Computed values

Boltzmann equation in r2SCAN, with Te's mass set to 209 predicts that rock-salt BaTe in Fm-3m (temperature: 300, grain: 50, mass of: Te, mass: 209.0) has a share of κ_lat due to interband phonon tunnelling at 300 K (r2SCAN, Boltzmann equation, mass substitution on one element) of 0.52 %, a four-phonon scattering fraction for heat-carrying modes at 300 K from the Boltzmann transport equation with r2SCAN and an altered atomic mass for one element of 17.5 %, a phonon mean free path at 50% cumulative lattice thermal conductivity at 300 K (BTE, r2SCAN, one element's mass changed) of 33.9 nm, a r2SCAN phonon thermal conductivity in the a direction at 300 K from Boltzmann transport theory with one element's mass artificially altered of 6.16 W/(m K), a b-direction κph at 300 K from the Peierls–Boltzmann equation at the r²SCAN level, with one element assigned a different atomic mass of 6.16 W/(m K) and a c-axis lattice thermal conductivity at 300 K from the Boltzmann transport equation in r2SCAN with the atomic mass of one element altered of 6.16 W/(m K).
Boltzmann equation in r2SCAN, with Be's mass set to 112 predicts that BeAl2O4 in R-3 (temperature: 300, mass of: Be, mass: 112.0) has a share of κ_lat due to interband phonon tunnelling at 300 K (r2SCAN, Boltzmann equation, mass substitution on one element) of 2.98 %, a four-phonon scattering fraction for heat-carrying modes at 300 K from the Boltzmann transport equation with r2SCAN and an altered atomic mass for one element of 2.9 %, a phonon mean free path at 50% cumulative lattice thermal conductivity at 300 K (BTE, r2SCAN, one element's mass changed) of 194.4 nm, a r2SCAN phonon thermal conductivity in the a direction at 300 K from Boltzmann transport theory with one element's mass artificially altered of 18.25 W/(m K), a b-direction κph at 300 K from the Peierls–Boltzmann equation at the r²SCAN level, with one element assigned a different atomic mass of 18.25 W/(m K) and a c-axis lattice thermal conductivity at 300 K from the Boltzmann transport equation in r2SCAN with the atomic mass of one element altered of 27.66 W/(m K).